First-principles data

[r2SCAN] monoclinic Cr3Te4: total magnetic moment = 10.01 μB/formula unit
[r2SCAN] tetragonal Pt8NiAu (space group P4/m, #83) (remark: doubtful; another spin order may be lower): total magnetic moment = 2.27 μB/formula unit
[r2SCAN+rVV10] SiSe2 (space group P21/c): total magnetic moment = 0.00 μB/formula unit
[r2SCAN] hexagonal YVSe2Te2 (space group P-6m2, #187): total magnetic moment = 0.00 μB/formula unit